Computed values

[r2SCAN meta-GGA] ordered AlAs0.25P0.25Sb0.5 in #10: unit cell volume = 161.2 Å³, number of atoms in the cell = 8